GdRe4Si2 (Pnnm)
functional: DFT-r2SCAN
root mean square displacement (RMSD) of Si along the crystallographic a axis at 298 K: 0.066 Å
root-mean-square displacement of silicon atoms along b at 298 K: 0.063 Å
square root of the c-axis mean-square displacement (MSD) of Si at 298 K: 0.058 Å

Na6WP4 (P63mc)
functional: DFT-r2SCAN
square root of the c-axis mean-square displacement (MSD) of Na at 298 K: 0.153 Å
u_rms,⊥c(Na, 298 K): 0.141 Å
square root of the c-axis mean-square displacement (MSD) of W at 298 K: 0.094 Å
u_rms,⊥c(W, 298 K): 0.088 Å
square root of the c-axis mean-square displacement (MSD) of P at 298 K: 0.119 Å
u_rms,⊥c(P, 298 K): 0.113 Å

Na3Gd(BO3)2 (P21/c)
functional: DFT-r2SCAN
root mean square displacement (RMSD) of Na along the crystallographic a axis at 298 K: 0.139 Å
root-mean-square displacement of sodium atoms along b at 298 K: 0.123 Å
square root of the c-axis mean-square displacement (MSD) of Na at 298 K: 0.111 Å
root mean square displacement (RMSD) of Gd along the crystallographic a axis at 298 K: 0.069 Å
root-mean-square displacement of gadolinium atoms along b at 298 K: 0.075 Å
square root of the c-axis mean-square displacement (MSD) of Gd at 298 K: 0.073 Å

α-Zn2V2O7 (C2/c)
functional: DFT-r2SCAN
root mean square displacement (RMSD) of Zn along the crystallographic a axis at 298 K: 0.106 Å
root-mean-square displacement of zinc atoms along b at 298 K: 0.085 Å
square root of the c-axis mean-square displacement (MSD) of Zn at 298 K: 0.090 Å
root mean square displacement (RMSD) of V along the crystallographic a axis at 298 K: 0.094 Å
root-mean-square displacement of vanadium atoms along b at 298 K: 0.094 Å
square root of the c-axis mean-square displacement (MSD) of V at 298 K: 0.078 Å

La2MgHfO6 (P21/c)
functional: DFT-r2SCAN
root mean square displacement (RMSD) of Hf along the crystallographic a axis at 298 K: 0.058 Å
root-mean-square displacement of hafnium atoms along b at 298 K: 0.059 Å
square root of the c-axis mean-square displacement (MSD) of Hf at 298 K: 0.058 Å
root mean square displacement (RMSD) of O along the crystallographic a axis at 298 K: 0.082 Å
root-mean-square displacement of oxygen atoms along b at 298 K: 0.085 Å
square root of the c-axis mean-square displacement (MSD) of O at 298 K: 0.084 Å

MgScGaO4 (Imma)
functional: DFT-r2SCAN
root mean square displacement (RMSD) of Ga along the crystallographic a axis at 298 K: 0.058 Å
root-mean-square displacement of gallium atoms along b at 298 K: 0.061 Å
square root of the c-axis mean-square displacement (MSD) of Ga at 298 K: 0.060 Å
root mean square displacement (RMSD) of O along the crystallographic a axis at 298 K: 0.068 Å
root-mean-square displacement of oxygen atoms along b at 298 K: 0.068 Å
square root of the c-axis mean-square displacement (MSD) of O at 298 K: 0.068 Å

Ca2Ni3O8 (C2/m)
functional: r2SCAN+U
root mean square displacement (RMSD) of O along the crystallographic a axis at 298 K: 0.076 Å
root-mean-square displacement of oxygen atoms along b at 298 K: 0.075 Å
square root of the c-axis mean-square displacement (MSD) of O at 298 K: 0.074 Å

CdZnSe2 (R3m)
functional: r2SCAN+rVV10
square root of the c-axis mean-square displacement (MSD) of Cd at 298 K: 0.134 Å
u_rms,⊥c(Cd, 298 K): 0.147 Å
square root of the c-axis mean-square displacement (MSD) of Zn at 298 K: 0.124 Å
u_rms,⊥c(Zn, 298 K): 0.127 Å
square root of the c-axis mean-square displacement (MSD) of Se at 298 K: 0.112 Å
u_rms,⊥c(Se, 298 K): 0.119 Å

Eu(OH)Br (C2/m)
functional: DFT-r2SCAN
root mean square displacement (RMSD) of H along the crystallographic a axis at 298 K: 0.147 Å
root-mean-square displacement of hydrogen atoms along b at 298 K: 0.236 Å
square root of the c-axis mean-square displacement (MSD) of H at 298 K: 0.242 Å
root mean square displacement (RMSD) of Br along the crystallographic a axis at 298 K: 0.126 Å
root-mean-square displacement of bromine atoms along b at 298 K: 0.149 Å
square root of the c-axis mean-square displacement (MSD) of Br at 298 K: 0.143 Å

K2Zr(BO3)2 (R-3m)
functional: DFT-r2SCAN
square root of the c-axis mean-square displacement (MSD) of K at 298 K: 0.129 Å
u_rms,⊥c(K, 298 K): 0.102 Å
square root of the c-axis mean-square displacement (MSD) of Zr at 298 K: 0.095 Å
u_rms,⊥c(Zr, 298 K): 0.060 Å
square root of the c-axis mean-square displacement (MSD) of B at 298 K: 0.092 Å
u_rms,⊥c(B, 298 K): 0.075 Å

VSF3 (P21/c)
functional: r2SCAN+U
root mean square displacement (RMSD) of F along the crystallographic a axis at 298 K: 0.141 Å
root-mean-square displacement of fluorine atoms along b at 298 K: 0.140 Å
square root of the c-axis mean-square displacement (MSD) of F at 298 K: 0.140 Å

BaGa2Te2Se2 (Cccm)
functional: r2SCAN+rVV10
root mean square displacement (RMSD) of Ba along the crystallographic a axis at 298 K: 0.151 Å
root-mean-square displacement of barium atoms along b at 298 K: 0.109 Å
square root of the c-axis mean-square displacement (MSD) of Ba at 298 K: 0.128 Å
root mean square displacement (RMSD) of Ga along the crystallographic a axis at 298 K: 0.097 Å
root-mean-square displacement of gallium atoms along b at 298 K: 0.131 Å
square root of the c-axis mean-square displacement (MSD) of Ga at 298 K: 0.125 Å

Ba3YIrO6 (R-3c)
functional: DFT-r2SCAN
square root of the c-axis mean-square displacement (MSD) of O at 298 K: 0.079 Å
u_rms,⊥c(O, 298 K): 0.088 Å

NiV(BO3)2 (P-1)
functional: r2SCAN+U
root mean square displacement (RMSD) of Ni along the crystallographic a axis at 298 K: 0.061 Å
root-mean-square displacement of nickel atoms along b at 298 K: 0.063 Å
square root of the c-axis mean-square displacement (MSD) of Ni at 298 K: 0.065 Å
root mean square displacement (RMSD) of V along the crystallographic a axis at 298 K: 0.055 Å
root-mean-square displacement of vanadium atoms along b at 298 K: 0.057 Å
square root of the c-axis mean-square displacement (MSD) of V at 298 K: 0.058 Å

Mn2Ir (Cmcm)
functional: DFT-r2SCAN
root mean square displacement (RMSD) of Mn along the crystallographic a axis at 298 K: 0.066 Å
root-mean-square displacement of manganese atoms along b at 298 K: 0.065 Å
square root of the c-axis mean-square displacement (MSD) of Mn at 298 K: 0.070 Å
root mean square displacement (RMSD) of Ir along the crystallographic a axis at 298 K: 0.062 Å
root-mean-square displacement of iridium atoms along b at 298 K: 0.059 Å
square root of the c-axis mean-square displacement (MSD) of Ir at 298 K: 0.061 Å

BaIrIn2 (Cmcm)
functional: DFT-r2SCAN
root mean square displacement (RMSD) of In along the crystallographic a axis at 298 K: 0.092 Å
root-mean-square displacement of indium atoms along b at 298 K: 0.115 Å
square root of the c-axis mean-square displacement (MSD) of In at 298 K: 0.093 Å